First-principles data

compound	functional	remark	rigid work of separation [J/m^2]	out-of-plane spacing between the 2D layer and the electrode [Å]	work function Φ of the contact [eV]	change in vacuum level upon adsorption of the 2D material [eV]
1L MoSi<sub>2</sub>N<sub>4</sub> in contact with Ti(10-11)	r²SCAN+rVV10	-	0.936	2.21	4.16	-0.735
1L ZrS<sub>2</sub> in contact with Ta(110)	r²SCAN+rVV10	the sheet didn't stay whole	3.21	1.90	4.93	0.186
1L MoSe<sub>2</sub> in contact with Ga(010)	r²SCAN+rVV10	-	0.546	2.71	4.75	-0.267
monolayer HfS2 on Nb2CS2	r²SCAN+rVV10	-	0.273	3.28	5.70	-0.0233
1L MoSe<sub>2</sub> in contact with Os(0001)	r²SCAN+rVV10	-	1.366	2.463	5.456	-0.858
monolayer Bi2Se3 on NbSe2	r²SCAN+rVV10	-	0.270	3.28	5.79	-0.193
monolayer phosphorene on CuZn(110)	r²SCAN+rVV10	-	1.014	2.505	4.702	0.001
monolayer PtSe2 on TaC(100)	r²SCAN+rVV10	-	1.168	2.729	3.651	1.009
1L GeSe in contact with ZrSiSe	r²SCAN+rVV10	-	0.341	3.25	4.87	-0.0366
1L antimonene in contact with VS<sub>2</sub>	r²SCAN+rVV10	-	0.308	3.228	5.669	-0.808
1L HfSe<sub>2</sub> in contact with Cd(0001)	r²SCAN+rVV10	-	0.506	3.115	3.927	0.945
1L α-In<sub>2</sub>Se<sub>3</sub> (octahedral In down) in contact with Cr(110)	r²SCAN+rVV10	the sheet didn't stay whole	5.86	1.85	5.01	-0.367